formula  symmetry  functional  unit cell volume (28 atoms) [Å³]
monoclinic Li$_3$BO$_3$  No. 14  revPBE  259.6